Compound	Symmetry	Theory	Result
MgBe2P2	P-3m1	B1WC	unit cell volume 70.11 Å³; number of formula units Z 1
Ti4Fe	I4/m	DFT (r2SCAN)	volume of the conventional unit cell 153.3 Å³; number of formula units Z 2
LiRh2Al	Fm-3m	DFT (r2SCAN)	volume of the unit cell (Z = 4) 202.3 Å³; volume per atom 12.64 Å³
Sr2HfZn	P4/nmm	DFT (r2SCAN)	unit cell volume 1153 Å³; number of atoms in the cell 32
TiO2	P4_2/nmc	PBEsol+U	unit cell volume 58.60 Å³; number of formula units Z 2
MoSi2-type TaNi2	-	DFT (r2SCAN)	unit-cell volume (Z = 2) 77.28 Å³; volume per atom 12.88 Å³
ZrWSi	Pnma	DFT (r2SCAN)	unit cell volume 202.1 Å³; number of formula units Z 4
CrGa4	Pnnm	DFT (r2SCAN)	conventional cell volume (10 atoms) 176.5 Å³
Co2O(PO4)	I4_1/amd	DFT (r2SCAN)	unit-cell volume 343.0 Å³; number of atoms in the cell 32
RbAgZnS2	Cmme	DFT-PBEsol	cell volume (20 atoms) 487.3 Å³; volume per atom 24.37 Å³
InGaSe2	Pm	r2SCAN+rVV10	cell volume 215.0 Å³; number of atoms in the cell 8; volume per atom 26.87 Å³
Sr2PdPt2	Immm	DFT (r2SCAN)	unit cell volume (10 atoms) 231.5 Å³; volume per atom 23.15 Å³